First-principles data

* tetragonal Hf₆InPb in P4/mmm: r²SCAN conventional cell volume 176.6 Å³, number of atoms in the cell 8
* GeO2 in P63/mmc: PBEsol (remark: doubtful) conventional cell volume (Z = 4) 257.5 Å³
* Mg2Hg3Te5 in Imm2: PBEsol conventional cell volume 681.8 Å³, number of formula units Z 2, volume per atom 34.09 Å³
* tetragonal SrIn₂GeO₆ in I4₁/acd: r²SCAN conventional cell volume 2155 Å³, number of formula units Z 16, volume per atom 13.47 Å³
* delafossite CuAlO₂ in R3̄m: WC conventional cell volume (hexagonal axes, 12 atoms) 119.6 Å³
* Zr2AgAl3 in R-3m: HISS conventional cell volume (hexagonal axes, Z = 3) 320.3 Å³
* trigonal ordered GaSe₀.₂₅S₀.₇₅ in P3m1: PBE+D3(BJ) conventional cell volume (8 atoms) 179.7 Å³
* Na2Cr2AsS6 in C2/m: r²SCAN conventional cell volume 432.3 Å³, number of atoms in the cell 22